Calculated properties

The (2 0 -1) surface plane of Ag₂In₂Se₃S [C2] (top layer Ag, then S and, on the other side, top layer Se, then In, Se and In) was studied in r²SCAN+rVV10, where its mean surface energy equals 0.49 J/m² and its mean tensile surface stress averaged over directions equals 0.0 N/m. Zr (zirconium) [R-3m] was studied in DFT (r2SCAN), where its states at the Fermi level per eV per atom of its element (Zr 4d) equals 0.90. Within r²SCAN+rVV10, C40H18F10O8 [P-1] is found to have a mean Bader basin volume (C) of 9.5 Å³, a mean Bader basin volume (H) of 6.0 Å³, a mean Bader basin volume (O) of 16.5 Å³ and a mean Bader basin volume (F) of 14.9 Å³. Within DFT (r2SCAN), Sr₅Sn₄ [C2/m] is found to have a volume of 36.0 Å³ per atom. Within an independent-particle absorption spectrum (r²SCAN, shifted to HSE06's gap), InAlS₂ [R3m] is found to have a computed height of the onset of absorption above the band gap of 0.89 eV, a birefringence at 589 nm of 0.027 and a refractive index at 589 nm of 2.67. Within DFT (r2SCAN), La₃Co₂Ge₄ [C2/m] is found to have a mean Bader basin volume (La) of 22.7 Å³, a mean Bader basin volume (Co) of 15.3 Å³ and a mean Bader basin volume (Ge) of 23.8 Å³. NbCoNiAl [F-43m] (biaxial ε∥ = -1.5%, (001) plane) was studied in DFT-LDA (remark: doubtful), where its energy relative to the unstrained cell equals 2.389 meV/atom and its mean in-plane stress, positive in tension equals -1.799 GPa. Ta2WPt [P4/nmm] was studied in DFT (r2SCAN), where its bulk modulus equals 247 GPa.